Task: estimate the r2SCAN+rVV10 result for La2MgSb4 in P-4m2.
Answer: heat of formation -0.99 eV atom⁻¹

Task: estimate the hybrid DFT (HSE06) result for CdAsP in I212121.
Answer: heat of formation -0.13 eV atom⁻¹

Task: estimate the DFT (r2SCAN) result for Ta3CAs in Cmcm.
Answer: heat of formation -0.56 eV atom⁻¹

Task: estimate the DFT (PBE) result for Y6Cu3Si7Br2 in P3m1.
Answer: heat of formation -0.87 eV atom⁻¹